First-principles data

Task: estimate the r2SCAN+rVV10 shifted to the HSE06 gap result for tetragonal BiThNTe2 (space group P4/nmm).
Answer: calculated excess of the optical onset over the energy gap 0.22 eV, energy at which direct absorption first reaches 10 per micrometre 1.02 eV, direct optical absorption coefficient α at λ = 589 nm 48 per μm and theoretical maximum power conversion efficiency of a 0.5 μm thick solar cell from direct absorption 18.2 %

Q: What does r2SCAN+rVV10 give for Bi3O2Se3 (space group I4/mmm)?
A: The formation energy relative to the convex hull is 39 meV atom⁻¹, the E_coh per atom is 3.48 eV/atom, the volumetric mass density is 8.24 g/cm³ and the heat of formation with spin-orbit effects included is -0.659 eV/atom.